First-principles data

We ran HSE06+D3(BJ) on rhombohedral CuSnS3 (space group R-3) and found that its cell volume (hexagonal axes, Z = 6) is 593.1 Å³.